Computed values

At the r²SCAN level, Co₃MnNb₂ (space group P6₃/mmc) shows a D_calc of 8.75 g/cm^3.
At the r2SCAN+U level, CrMn₂O₆Ta (space group R3) shows a ΔE_hull of 44 meV atom⁻¹, a D_calc of 6.66 g/cm^3 and a formation energy with SOC of -2.532 eV per atom.
At the r2SCAN + SOC level, electron carriers in calcium ferrite-type strontium scandate shows a 300 K Seebeck coefficient when doped to 1e+18 carriers per cubic centimeter of -492 μV/K, a 300 K Seebeck coefficient when doped to 1e+19 carriers per cubic centimeter of -296 μV/K, a 300 K Seebeck coefficient when doped to 1e+20 carriers per cubic centimeter of -123 μV/K and a 300 K Seebeck coefficient when doped to 1e+21 carriers per cubic centimeter of -32 μV/K.
According to r²SCAN, CaIr₂NbTa (space group I4̄m2) has a 450 nm reflectance of 43 %, a 550 nm reflectance of 41 %, a 633 nm reflectance of 42 % and a 650 nm reflectance of 42 %.
According to r2SCAN with HSE06 band edges, O vacancy in Nb2O2(Se2O5)(SeO3)2 (space group Pc) (site 2a at 0.59 0.1 0.33) (remark: further charges may be stable) has a (0/2+) thermodynamic transition level above the valence band edge of 1.93 eV and a (0/2+) thermodynamic transition level below the conduction band edge of 1.78 eV.
According to r²SCAN, a (110)-oriented S₈Zr₂₁ surface (space group I4/m) (outermost layer S, subsurface 3 Zr) has a work function of 3.5 eV.
According to r2SCAN+U+rVV10 shifted to the HSE06 gap, Cl₄CoKLi (space group P2₁/m) has an index of refraction for b-polarized light (589 nm) of 1.67, a n(589 nm) at 15° from c of 1.67 and a principal refractive index at 589 nm (29° from a) of 1.71.
At the revPBE level, Y211 (space group Pnma) (remark: in its own antiferromagnetic order) shows a magnetization M of 0.0 μB/atom.
According to HSE, KMgMnCl5 (space group C2/c) has a calculated Eg (direct) of 5.73 eV.
According to GFN1-xTB (tight binding), CaGa₄O₇ (space group C2/c) (+4.5% shear strain between [100] and [010]) has an energy relative to the unstrained structure of 1.986 meV atom⁻¹ and a τ_shear of 1.068 GPa.
At the r²SCAN level, Ba₄F₁₉Zn₆ (space group I23) shows a barium 5p occupation number per atom of 6.0, an EF-referenced center of mass of the occupied Ba 5p partial DOS of -15.36 eV, a zinc 3d occupation number per atom of 10, an EF-referenced center of mass of the occupied Zn 3d partial DOS of -8.90 eV, a fluorine 2p occupation number per atom of 5.7 and an EF-referenced center of mass of the occupied F 2p partial DOS of -8.36 eV.
According to r2SCAN + SOC, Ca4P2Se (space group Fd-3m) has a 900 K thermoelectric power (TEP) without doping of -598 μV/K.
At the r2SCAN+rVV10 level, BaSrPtSi (space group R3m) shows an EFG Vzz (Ba) of -10.4 ×10²¹ V/m², a η of the EFG at Ba of 0.00, a size of the Ba NMR quadrupolar coupling CQ of 59.5 MHz, a highest Ba NQR frequency of 29.8 MHz, an EFG Vzz (Sr) of -0.77 ×10²¹ V/m² and a η of the EFG at Sr of 0.00.
According to r2SCAN+rVV10, GeNO₂ (space group P2/m) has a ΔE_hull of 150 meV atom⁻¹, an atomization energy per atom of 4.93 eV per atom and a D_calc of 3.83 g/cm^3.
According to r²SCAN, B₄InO₇ (space group Pmn2₁) (at 600 K) has a median free path of the heat carriers of 2.6 nm, a median group velocity of heat-carrying phonons of 3.0 km s⁻¹ and a median τ of heat-carrying phonons of 0.87 ps.
According to r²SCAN, Na2B12H12 (space group P21/c) has a compression modulus of 14 GPa.